Computed values

According to r²SCAN+rVV10, YAsS (space group Pnma) has a unit-cell volume of 247.3 Å³ and a number of formula units Z of 4.

According to DFT-r2SCAN, ScGe2NbO8 (space group I-4) has a unit-cell volume (Z = 2) of 240.6 Å³.

According to optB88-vdW, WNi3MgZn (space group I4/mmm) has a unit-cell volume (Z = 4) of 312.0 Å³.

According to PET-OMat-S (machine-learned potential), Co6Pd2FeNi (space group Amm2) has a unit-cell volume (Z = 2) of 236.4 Å³.

According to DFT-PBEsol, ScCd2 (space group P6/mmm) has a unit-cell volume of 62.07 Å³ and a number of atoms in the cell of 3.

According to MACE-MPA-0 (machine-learned potential), BaCu2P2 (space group I4/mmm) has a unit-cell volume (10 atoms) of 197.0 Å³.

At the DFT-HSE06 level, Ag5Cu3 (space group I4mm) shows a unit-cell volume (Z = 2) of 250.0 Å³ and a volume per atom of 15.62 Å³.

At the DFT-PBEsol level, HfSi3O8 (space group C2/m) shows a unit-cell volume (Z = 2) of 213.8 Å³.

According to DFT-r2SCAN, ZrPdGe (space group Cmc21) has a unit-cell volume (Z = 4) of 213.1 Å³ and a volume per atom of 17.76 Å³.

According to MS-B86bl, Cu3VSe3Te (space group R3m) has a unit-cell volume (hexagonal axes) of 548.9 Å³ and a number of formula units Z of 3.

At the DFT-r2SCAN level, Mn3NiAl4 (space group Pmmm) shows a unit-cell volume (8 atoms) of 105.4 Å³ and a volume per atom of 13.17 Å³.

According to r²SCAN+rVV10, HgZnTe2 (space group I-42d) has a unit-cell volume (16 atoms) of 498.4 Å³.

At the r²SCAN+rVV10 level, Si3O5(OH)2 (space group C2) shows a unit-cell volume (48 atoms) of 554.9 Å³ and a volume per atom of 11.56 Å³.

At the DFT-PBEsol level, SnZrI4Cl2 (space group P-1) shows a unit-cell volume (Z = 1) of 286.4 Å³.

At the DFT-PBEsol level, Mg5Ta4 (space group I4/mmm) shows a unit-cell volume of 349.4 Å³ and a number of formula units Z of 2.

At the WC level, AgCu2Al (space group I4/mmm) shows a unit-cell volume of 108.1 Å³ and a number of atoms in the cell of 8.